DFT results

tetragonal O3SrZr [P4/mbm, tetragonal] by HSE06 => calculated least direct gap 5.06 eV
NaHSe [R-3m] by r²SCAN+rVV10 => calculated least direct gap 3.23 eV
orthorhombic CaKP [Pnma, orthorhombic] by HSE06 => calculated least direct gap 2.70 eV
monoclinic GeMg2P4Si [Pc, monoclinic] by HSE06 => calculated least direct gap 2.49 eV
monoclinic Mo(OH)3·H2O [Pc, monoclinic] by r²SCAN+U+rVV10 => calculated least direct gap 3.91 eV
elpasolite Cs2F6LuNa by r²SCAN+rVV10 => calculated least direct gap 7.04 eV
monoclinic ClHg [C2/c, monoclinic] by HSE06 => calculated least direct gap 3.36 eV
celestine (O4SSr) [Pnma, orthorhombic] by HSE06 => calculated least direct gap 8.12 eV, density 3.90 g/cm³, energy above competing phases 14 meV/atom; vs experiment: density 3.96 g/cm³ (α, rhombic, 293 K)